compound  space group  case  method  result
TiCu2Sb  P4/mmm  -  PBEsol+DMFT  largest lasting moment of a d shell in the paramagnet 0.214 μB; largest instantaneous moment of a d shell 1.705 μB
Ti₂CrCoPt₂Al₂  #115  neutral Al-on-Cr antisite, supercell size: 32 atoms  PBEsol+DMFT  largest lasting moment of a d shell in the paramagnet 0.844 μB; largest instantaneous moment of a d shell 1.790 μB
ZrCoBi  F-43m  -1% uniaxial strain along [110]  PBEsol+DMFT  largest lasting moment of a d shell in the paramagnet 0.039 μB; largest instantaneous moment of a d shell 1.353 μB
Zr4CoAg  P4/mmm  (110) surface, 6.8 Å film  PBEsol+DMFT  largest lasting moment of a d shell in the paramagnet 0.585 μB; largest instantaneous moment of a d shell 1.547 μB; mass enhancement of the quasiparticles 1.151
Nb₄ZrC₄  #87  -  PBEsol+DMFT  largest lasting moment of a d shell in the paramagnet 0.062 μB; largest instantaneous moment of a d shell 1.662 μB; mass enhancement of the quasiparticles 1.048
PdNi₃Ge₂  #99  -  PBEsol+DMFT  largest lasting moment of a d shell in the paramagnet 0.016 μB; largest instantaneous moment of a d shell 0.987 μB; mass enhancement of the quasiparticles 1.194
MgCrFe₂B₄  #47  -  PBEsol+DMFT  largest lasting moment of a d shell in the paramagnet 0.684 μB; largest instantaneous moment of a d shell 1.838 μB; mass enhancement of the quasiparticles 1.936
FeRh4AuGa2  P4/mmm  -  PBEsol+DMFT  largest lasting moment of a d shell in the paramagnet 2.866 μB; largest instantaneous moment of a d shell 3.029 μB
Mn2Fe3Al4  P-3m1  at 8 GPa  PBEsol+DMFT  largest lasting moment of a d shell in the paramagnet 1.645 μB; largest instantaneous moment of a d shell 2.381 μB; mass enhancement of the quasiparticles 2.902
CrPt₆Au  #123  Ga incorporated on the Au sublattice, 1-in-4 replacement  PBEsol+DMFT  largest lasting moment of a d shell in the paramagnet 3.449 μB; largest instantaneous moment of a d shell 3.707 μB
Ag2CuPO4  P1  neutral Ag vacancy (5-fold site), 32-atom cell  PBEsol+DMFT  largest lasting moment of a d shell in the paramagnet 0.001 μB; largest instantaneous moment of a d shell 0.199 μB
Ni2GeO4  Fd-3m  Zr substituting for Ni, 1 in 8  PBEsol+DMFT  largest lasting moment of a d shell in the paramagnet 1.904 μB; largest instantaneous moment of a d shell 1.938 μB
NiTeO  #129  -  PBEsol+DMFT  largest lasting moment of a d shell in the paramagnet 1.721 μB; largest instantaneous moment of a d shell 1.826 μB
D019 MoCo₃  #194  under biaxial strain of +1% in the (0001) plane  PBEsol+DMFT  largest lasting moment of a d shell in the paramagnet 0.244 μB; largest instantaneous moment of a d shell 1.769 μB; mass enhancement of the quasiparticles 1.541
Ti₄Co₇Ge₆  #229  As incorporated on the Co sublattice (6-fold site), 1-in-14 replacement  PBEsol+DMFT  largest lasting moment of a d shell in the paramagnet 0.220 μB; largest instantaneous moment of a d shell 1.621 μB
C14 TaCo₂  #194  uniaxially strained by +4.5% along [11-20], zero transverse strain  PBEsol+DMFT  largest lasting moment of a d shell in the paramagnet 0.352 μB; largest instantaneous moment of a d shell 1.514 μB; mass enhancement of the quasiparticles 1.419